Calculations on the (Li_i + Mg_Hf) complex in monoclinic hafnium dioxide with HSE06 (remark: the host may rearrange around Mg_Hf–Li_i(+1)) yield a complex binding energy (Mg_Hf (q = 0) + Li_i (q = +1) → (Mg_Hf–Li_i) (q = +1), positive if bound) of 0.58 eV. With PBE0, we obtain for the (V_Al + Ca_Al) complex in alpha-aluminium oxide (remark: Ca_Al–v_Al can rearrange into a lower defect; v_Al can rearrange into a lower defect) a complex binding energy (Ca_Al (q = -1) + V_Al (q = -1) → (Ca_Al–V_Al) (q = -2), positive if bound) of 0.85 eV and a complex binding energy (Ca_Al (q = -1) + V_Al (q = -2) → (Ca_Al–V_Al) (q = -3), positive if bound) of 0.06 eV. Calculations on the (Mg_Ga + F_O) complex in β-gallia (C2/m, monoclinic) with HSE06 yield a complex binding energy (F_O (q = +1) + Mg_Ga (q = 0) → (F_O–Mg_Ga) (q = +1), positive if bound) of 0.44 eV and a complex binding energy (F_O (q = +1) + Mg_Ga (q = -1) → (F_O–Mg_Ga) (q = 0), positive if bound) of 0.75 eV.